DFT results

compound  symmetry  theory  result
Nb5W4  I4/mmm, no. 139  DFT-r2SCAN  ε′(633 nm) -2.5; imaginary part of the dielectric function at 633 nm 24
Co2CrO24P6Ti3  R3, no. 146  r2SCAN+U  average Bader volume of Co 10.8 Å^3; average Bader volume of Cr 7.6 Å^3; average Bader volume of Ti 7.2 Å^3; average Bader volume of P 2.8 Å^3; average Bader volume of O 15.1 Å^3